Computed values

compound; symmetry; system; theory; Seebeck coefficient (1e+18 cm⁻³ doping, 900 K) [uV/K]; Seebeck coefficient (1e+19 cm⁻³ doping, 900 K) [uV/K]; Seebeck coefficient (1e+20 cm⁻³ doping, 900 K) [uV/K]; Seebeck coefficient (1e+21 cm⁻³ doping, 900 K) [uV/K]
SnSr₂F₈; C2/m, No. 12; conduction electrons; HSE06 + spin-orbit coupling; -597; -400; -210; -66